{"compound": "Al2CoMn", "space_group": "P4/mmm, no. 123", "method": "r2SCAN", "net magnetic moment [μB per formula unit]": 3.54}
{"compound": "MnNiC2O6", "space_group": "R-3", "method": "vdW-DF-cx", "net magnetic moment [μB per formula unit]": 3.0}
{"compound": "HfY2CaTe6", "space_group": "C2/m, no. 12", "method": "r2SCAN", "net magnetic moment [μB per formula unit]": 0.00}
{"compound": "Pt2Pu", "space_group": "Fd-3m, no. 227", "method": "optB86b-vdW+SOC", "net magnetic moment [μB per formula unit]": 4.70}
{"compound": "Rh3Ag", "space_group": "Pm-3m, no. 221", "method": "PBEsol", "remark": "doubtful", "net magnetic moment [μB per formula unit]": 0.43}
{"compound": "SrHfB2O6", "space_group": "R-3, no. 148", "method": "r2SCAN+U", "net magnetic moment [μB per formula unit]": 0.00}
{"compound": "K2TlCrF6", "space_group": "Fm-3m", "method": "PBE+U", "remark": "another spin order may be lower", "net magnetic moment [μB per formula unit]": 3.0}
{"compound": "Pt4Pd3Ru", "space_group": "I4/mmm, no. 139", "method": "r2SCAN", "net magnetic moment [μB per formula unit]": 0.00}
{"compound": "BaMg2F6", "space_group": "C2/m", "method": "r2SCAN", "net magnetic moment [μB per formula unit]": 0.00}
{"compound": "CrYO3", "space_group": "R-3c, no. 167", "method": "LDA", "net magnetic moment [μB per formula unit]": 0.00}
{"compound": "Co2CuRu2", "space_group": "Cm, no. 8", "method": "r2SCAN", "remark": "another spin order may be lower", "net magnetic moment [μB per formula unit]": 4.36}
{"compound": "Zn2BaSe3", "space_group": "Pmn21, no. 31", "method": "r2SCAN+rVV10", "net magnetic moment [μB per formula unit]": 0.00}
{"compound": "NiFe4", "space_group": "Fmmm, no. 69", "method": "LDA", "net magnetic moment [μB per formula unit]": 9.37}
{"compound": "Na2K2Se3S3", "space_group": "P21, no. 4", "method": "r2SCAN+rVV10", "net magnetic moment [μB per formula unit]": 0.00}
{"compound": "VCaKO4", "space_group": "Pnma, no. 62", "method": "r2SCAN", "net magnetic moment [μB per formula unit]": 0.00}
{"compound": "Bi2CoO4", "space_group": "P42/mbc, no. 135", "method": "r2SCAN", "net magnetic moment [μB per formula unit]": 0.00}
{"compound": "V5S8", "space_group": "C2/m", "method": "r2SCAN", "net magnetic moment [μB per formula unit]": 0.00}
{"compound": "BiRbClF3", "space_group": "Pbca, no. 61", "method": "r2SCAN", "net magnetic moment [μB per formula unit]": 0.00}
{"compound": "MnTlLiI4", "space_group": "I-4, no. 82", "method": "r2SCAN+U+rVV10", "net magnetic moment [μB per formula unit]": 0.00}
{"compound": "Zn8Te7Se", "space_group": "F-43m", "method": "r2SCAN+rVV10", "net magnetic moment [μB per formula unit]": 0.00}
{"compound": "FeCoPdCu", "space_group": "Pmmm", "method": "LAK", "remark": "another spin order may be lower", "net magnetic moment [μB per formula unit]": 5.36}
{"compound": "Nb2Zr2U", "space_group": "R-3m, no. 166", "method": "PBE", "net magnetic moment [μB per formula unit]": 0.00}
{"compound": "ReNa2Cl6", "space_group": "R-3, no. 148", "method": "r2SCAN+rVV10", "net magnetic moment [μB per formula unit]": 0.00}
{"compound": "CdSrNa2As2", "space_group": "Pmc21, no. 26", "method": "r2SCAN", "net magnetic moment [μB per formula unit]": 0.00}